First-principles data

| compound | space group | method | energy of mixing from CdTe and CdS in the F-43m structure [meV/atom] |
|---|---|---|---|
| ordered CdTe0.5S0.5 | P-4m2, tetragonal | LDA | 37.99 |